{"formula": "CaZn₂N₂", "sg": "P3̄m1", "xc": "r2SCAN, harmonic", "ratio of the frequencies just above and just below the lowest phonon gap in r2SCAN (1 for a gapless spectrum)": 1, "vibrational zero-point energy at the r²SCAN level [meV per atom]": 53.9, "harmonic vibrational entropy at 298 K from r2SCAN [J/(mol K)]": 112.0}
{"formula": "CsSc₄Se₆", "sg": "P2/m", "xc": "r2SCAN, harmonic", "ratio of the frequencies just above and just below the lowest phonon gap in r2SCAN (1 for a gapless spectrum)": 1.09, "vibrational zero-point energy at the r²SCAN level [meV per atom]": 27.8, "harmonic vibrational entropy at 298 K from r2SCAN [J/(mol K)]": 405}
{"formula": "ZrCuSiAs-type LaMnAsO", "sg": "P4/nmm", "xc": "harmonic phonons (r2SCAN, with PBEsol+U's Born charges)", "ratio of the frequencies just above and just below the lowest phonon gap in r2SCAN (1 for a gapless spectrum)": 1.08, "vibrational zero-point energy at the r²SCAN level [meV per atom]": 38.3, "harmonic vibrational entropy at 298 K from r2SCAN [J/(mol K)]": 121.2, "harmonic vibrational heat capacity at 298 K calculated with r2SCAN [J/(mol K)]": 90.4}
{"formula": "La12ThAl3N6", "sg": "P4/mmm", "xc": "r2SCAN, harmonic", "ratio of the frequencies just above and just below the lowest phonon gap in r2SCAN (1 for a gapless spectrum)": 1.14, "vibrational zero-point energy at the r²SCAN level [meV per atom]": 29.5, "harmonic vibrational entropy at 298 K from r2SCAN [J/(mol K)]": 814}
{"formula": "ZrNb₅C₄", "sg": "C2/m", "xc": "r2SCAN, harmonic", "ratio of the frequencies just above and just below the lowest phonon gap in r2SCAN (1 for a gapless spectrum)": 1.45, "vibrational zero-point energy at the r²SCAN level [meV per atom]": 65.7, "harmonic vibrational entropy at 298 K from r2SCAN [J/(mol K)]": 194}
{"formula": "ZnMn₄N₅", "sg": "I4/m", "xc": "r2SCAN, harmonic", "ratio of the frequencies just above and just below the lowest phonon gap in r2SCAN (1 for a gapless spectrum)": 1.07, "vibrational zero-point energy at the r²SCAN level [meV per atom]": 59.4, "harmonic vibrational entropy at 298 K from r2SCAN [J/(mol K)]": 192, "r2SCAN harmonic volumetric specific heat at 298 K [MJ/(m³·K)]": 3.63}
{"formula": "PdBe", "sg": "Pnma", "xc": "r2SCAN, harmonic", "ratio of the frequencies just above and just below the lowest phonon gap in r2SCAN (1 for a gapless spectrum)": 1.76, "vibrational zero-point energy at the r²SCAN level [meV per atom]": 55.4, "harmonic vibrational entropy at 298 K from r2SCAN [J/(mol K)]": 46.6}
{"formula": "Pb₂Be₄O₇", "sg": "P6₃mc", "xc": "r2SCAN, harmonic", "ratio of the frequencies just above and just below the lowest phonon gap in r2SCAN (1 for a gapless spectrum)": 1.05, "vibrational zero-point energy at the r²SCAN level [meV per atom]": 86.2, "harmonic vibrational entropy at 298 K from r2SCAN [J/(mol K)]": 207}
{"formula": "ThCuAsSe", "sg": "P2₁/c", "case": "element: Cu", "xc": "r2SCAN, harmonic", "ratio of the frequencies just above and just below the lowest phonon gap in r2SCAN (1 for a gapless spectrum)": 1, "vibrational zero-point energy at the r²SCAN level [meV per atom]": 24.7, "harmonic vibrational entropy at 298 K from r2SCAN [J/(mol K)]": 154.8, "average vibrational frequency of Cu (r2SCAN) [cm⁻¹]": 126, "average force constant of the Cu atoms from the r2SCAN meta-GGA [N/m]": 67, "RMS displacement of Cu along one axis at 0 K (r2SCAN) [Å]": 0.0492}
{"formula": "ε-dititanium nitride (Ti2N)", "sg": "P4₂/mnm", "xc": "r2SCAN, harmonic", "ratio of the frequencies just above and just below the lowest phonon gap in r2SCAN (1 for a gapless spectrum)": 1.24, "vibrational zero-point energy at the r²SCAN level [meV per atom]": 67.0, "harmonic vibrational entropy at 298 K from r2SCAN [J/(mol K)]": 51.6}
{"formula": "BNSe", "sg": "P21", "xc": "r2SCAN+rVV10, harmonic", "ratio of the frequencies just above and just below the lowest phonon gap in r2SCAN (1 for a gapless spectrum)": 1.01, "vibrational zero-point energy at the r²SCAN level [meV per atom]": 112.2, "harmonic vibrational entropy at 298 K from r2SCAN [J/(mol K)]": 57.0}
{"formula": "Ir₈As₈Te₃Se₅", "sg": "R3", "xc": "r2SCAN+rVV10, harmonic", "ratio of the frequencies just above and just below the lowest phonon gap in r2SCAN (1 for a gapless spectrum)": 1, "vibrational zero-point energy at the r²SCAN level [meV per atom]": 35.9, "harmonic vibrational entropy at 298 K from r2SCAN [J/(mol K)]": 701}
{"formula": "YAgSb₂", "sg": "P4/nmm", "xc": "r2SCAN, harmonic", "ratio of the frequencies just above and just below the lowest phonon gap in r2SCAN (1 for a gapless spectrum)": 1, "vibrational zero-point energy at the r²SCAN level [meV per atom]": 19.8, "harmonic vibrational entropy at 298 K from r2SCAN [J/(mol K)]": 173.6}
{"formula": "NiMn5N5", "sg": "P4/mmm", "xc": "r2SCAN, harmonic", "ratio of the frequencies just above and just below the lowest phonon gap in r2SCAN (1 for a gapless spectrum)": 1.03, "vibrational zero-point energy at the r²SCAN level [meV per atom]": 59.3, "harmonic vibrational entropy at 298 K from r2SCAN [J/(mol K)]": 217, "r2SCAN harmonic volumetric specific heat at 298 K [MJ/(m³·K)]": 3.54}
{"formula": "La3Au3Sb4", "sg": "I-43d", "xc": "r2SCAN, harmonic", "ratio of the frequencies just above and just below the lowest phonon gap in r2SCAN (1 for a gapless spectrum)": 1.12, "vibrational zero-point energy at the r²SCAN level [meV per atom]": 18.3, "harmonic vibrational entropy at 298 K from r2SCAN [J/(mol K)]": 456}
{"formula": "K₃Bi₂InS₆", "sg": "P3̄m1", "xc": "r2SCAN+rVV10, harmonic", "ratio of the frequencies just above and just below the lowest phonon gap in r2SCAN (1 for a gapless spectrum)": 1, "vibrational zero-point energy at the r²SCAN level [meV per atom]": 28.7, "harmonic vibrational entropy at 298 K from r2SCAN [J/(mol K)]": 433}